Calculated properties

At the PBEsol+DMFT level, YTi2Mn3 in P4/mmm shows an electronic heat capacity coefficient γ of 53.298 mJ/(mol K²).

At the PBEsol+DMFT level, Sc3Pd2Ag in P4/mmm shows an electronic heat capacity coefficient γ of 10.410 mJ/(mol K²).

According to PBEsol+DMFT, V2MoS4Se2 in P3m1 has an electronic heat capacity coefficient γ of 27.054 mJ/(mol K²).

According to PBEsol+DMFT, Ba2CoAl in R3m has an electronic heat capacity coefficient γ of 7.864 mJ/(mol K²).

According to PBEsol+DMFT, MoNi3Ag4 in R3m has an electronic heat capacity coefficient γ of 41.088 mJ/(mol K²).

At the PBEsol+DMFT level, rhombohedral perovskite LaCuO3 shows an electronic heat capacity coefficient γ of 3.595 mJ/(mol K²).

According to PBEsol+DMFT, WCrB2 in I41md has an electronic heat capacity coefficient γ of 5.496 mJ/(mol K²).

At the PBEsol+DMFT level, 1T-PdSe2 in P-3m1 shows an electronic heat capacity coefficient γ of 3.120 mJ/(mol K²).